At the the study of a defect (r2SCAN, against HSE06's band edges, with one trapped carrier's self-interaction removed) level, N on O's site in Al2SnO5 in Cmcm shows a formation energy of the defect with the Fermi level at mid-gap, under growth conditions that favour it of 2.49 eV.
According to r2SCAN, Ca1 Pd1 Pt1 Si2 in I-4m2, No. 119 has a volume-normalised absorption cross-section of a small spherical particle in water over 400–700 nm of 32 μm²/μm³ and a volume-normalised absorption cross-section of a small spherical particle in water over 700–1350 nm of 5.1 μm²/μm³.
At the r2SCAN level, Al2 Ca3 Cu6 in Im-3m, No. 229 shows an unsigned quadrupole coupling constant (QCC) of Cu of 27.8 MHz, a highest NQR transition frequency for Cu of 13.9 MHz, an electric field gradient (EFG) Vzz at aluminum nuclei of 2.70 ×10²¹ V/m², an EFG asymmetry (Al) of 0.00, an unsigned quadrupole coupling constant (QCC) of Al of 9.58 MHz and a highest NQR transition frequency for Al of 2.87 MHz.
According to r2SCAN, calcium metagermanate perovskite in Pnma, No. 62 has a D_calc of 5.13 g cm⁻³, an energy relative to the most stable decomposition products of 60 meV/atom and an atomisation energy per atom of 5.34 eV/atom. When it is measured, the density is 5.17 g/cm³ (perovskite).